Calculated properties

Formula  Symmetry  Theory  AFM transition temperature TN with 4f local moments omitted [K]  Molecular-field ordering temperature without the contribution of the 4f moments [K]  Weiss temperature neglecting the 4f magnetic moments [K]  Spin wave (SW) bandwidth WSW [meV]  Maximum magnon velocity v_max [km/s]
Ba2SmMoO6  P-1  r2SCAN+U  31  55  -52  30  19